- WMoO6 (Pmma): DFT (PBEsol) unit cell volume 222.4 Å³, number of formula units Z 2
- CsSbO3 (R-3): HSE06+D3 unit cell volume (hexagonal axes, 30 atoms) 546.3 Å³, volume per atom 18.21 Å³
- CeB₂O₄F (Pbca, no. 61): r2SCAN+U unit cell volume (Z = 8) 752.0 Å³
- Li₃K₂CsSe₃O₁₂ (Imm2, no. 44): SevenNet-0 (machine-learned potential) unit cell volume (Z = 2) 820.2 Å³, volume per atom 19.53 Å³
- WLi₄O₅ (I4, no. 79): r2SCAN meta-GGA unit cell volume 176.6 Å³, number of formula units Z 2
- Ba₂As (I4/mmm, no. 139): MACE-MPA-0 (machine-learned potential) unit cell volume (12 atoms) 466.1 Å³
- GaAl3As4 (P2/m): HSE06 hybrid DFT unit cell volume 146.7 Å³, number of formula units Z 1
- Pb(OH)₂ (lead hydroxide) (P2₁/m, no. 11): r2SCAN+rVV10 unit cell volume 116.7 Å³, number of atoms in the cell 10
- HfOF2 (P4/mmm): HSE06 hybrid DFT unit cell volume (4 atoms) 68.24 Å³, volume per atom 17.06 Å³
- SbScSe₂Te (R3m, no. 160): PET-OMAD-S+D3(BJ) (machine-learned potential) unit cell volume (hexagonal axes) 369.4 Å³, number of formula units Z 3
- Sb₅O₇I (P2₁/c, no. 14): optB86b-vdW unit cell volume 987.5 Å³, number of formula units Z 4
- ZnCo₂La (P6₃/mmc, no. 194): DFT (PBE) unit cell volume (24 atoms) 396.5 Å³
- Sc₃MgO (Pmmm, no. 47): DFT (PBEsol) unit cell volume (Z = 1) 90.49 Å³
- In (indium) (I4/mmm, no. 139): DFT (PBE) unit cell volume (2 atoms) 55.02 Å³
- CaO2 (Pa-3): HSE06 hybrid DFT unit cell volume 159.1 Å³, number of atoms in the cell 12
- IrNb3S8 (C2/c): r2SCAN+rVV10 unit cell volume 925.4 Å³, number of atoms in the cell 48, volume per atom 19.28 Å³
- Hg₂CdTeSSe (P2₁, no. 4): r2SCAN meta-GGA unit cell volume (12 atoms) 359.2 Å³
- TlSiTe₃ (C2/m, no. 12): rev-vdW-DF2 unit cell volume 638.1 Å³, number of atoms in the cell 20
- AgB (R3̄m, no. 166): r2SCAN meta-GGA unit cell volume (hexagonal axes) 148.1 Å³, number of atoms in the cell 12
- Ac₄N₂O₃ (C2/m, no. 12): HSE06 hybrid DFT unit cell volume (18 atoms) 388.5 Å³
- ZnMgTeSe (R3m, no. 160): HSE06 hybrid DFT unit cell volume (hexagonal axes) 334.4 Å³, number of formula units Z 3
- Cr₄FeCuS₈ (F4̄3m, no. 216): MACE-MPA-0 (machine-learned potential) (remark: not the ground state) unit cell volume 975.4 Å³, number of atoms in the cell 56
- MnTl₂SiSe₄ (I4̄2m, no. 121): HSE06 hybrid DFT unit cell volume (Z = 2) 434.9 Å³
- Li₃As (lithium arsenide) (Fm3̄m, no. 225): rSCAN unit cell volume 230.4 Å³, number of formula units Z 4